alpha-V2O5 (space group Pmmn)
functional: r2SCAN meta-GGA
remark: doubtful: two programs disagree under PBEsol
ε_s: 16.6
expt.: static permittivity = 14

ZnMoN2 (space group P63/mmc, No. 194)
functional: DFT (PBEsol)
ε_s: 32.7

KBaBi (space group F-43m)
functional: DFT (PBEsol)
remark: doubtful
ε_s: 10.2

Zn2Si2P3Sb (space group C2), on the lattice of Cd2Si2P3Sb
functional: DFT (PBEsol)
remark: doubtful
ε_s: 16.1

Sb2Ga2O4SeS (space group I4mm)
functional: DFT (PBEsol)
ε_s: 81.0

ScO2 (space group C2/m, No. 12)
functional: r2SCAN meta-GGA
ε_s: 12.6

BaCdOS (space group P63mc, No. 186)
functional: r2SCAN meta-GGA
ε_s: 10.9

ordered LuTa0.5Nb0.5O4 (space group I-4, No. 82)
functional: r2SCAN meta-GGA
ε_s: 21.1

NaPN2 (space group I-42d), on the lattice of CuPN2
functional: r2SCAN meta-GGA
ε_s: 7.2

Li2HgBr4 (space group I-42m, No. 121), under 1.5 GPa pressure
functional: DFT (PBEsol)
ε_s: 6.8

LiTaIrAl (space group F-43m), at 4 GPa
functional: DFT (PBEsol)
ε_s: 32.3

SrBiCuS3 (space group Pnma, No. 62)
functional: r2SCAN meta-GGA
ε_s: 39.2

Cd2BeO3 (space group Cmc21, No. 36)
functional: r2SCAN meta-GGA
ε_s: 11.2

CaCd2Ga2N4 (space group Cm), on the lattice of CaMg2Ga2N4
functional: DFT (PBEsol)
remark: doubtful
ε_s: 18.7

HgP2 (space group Pna21, No. 33)
functional: DFT (PBEsol)
ε_s: 16.1

Fe5O7 (space group Cm, No. 8)
functional: PBEsol+U
ε_s: 48.0

kyanite-type Al2GeO5
functional: r2SCAN meta-GGA
ε_s: 8.6

Rb2PbCl6 (space group Fm-3m, No. 225)
functional: r2SCAN and r2SCAN+rVV10
ε_s: 6.6

wolframite-type GaTaO4, +1% uniaxial strain parallel to [100]
functional: DFT (PBEsol)
ε_s: 22.6

ordered Mg0.5Hg0.25Zn0.25S (space group P3m1, No. 156), under 1 GPa pressure
functional: r2SCAN meta-GGA
ε_s: 9.2

cristobalite-type BPO4 (space group I-4, No. 82)
functional: r2SCAN meta-GGA
ε_s: 4.8

NbF4 (space group I4/mmm, No. 139)
functional: r2SCAN+rVV10 and HSE06
ε_s: 18.2

ZnTeO3 (space group Pbca, No. 61)
functional: r2SCAN meta-GGA
ε_s: 11.8

LaLuO3 (space group P-6m2, No. 187)
functional: DFT (PBEsol)
ε_s: 14.2
expt.: LaLuO3 (perovskite, Pnma): static permittivity = 22 (single crystal)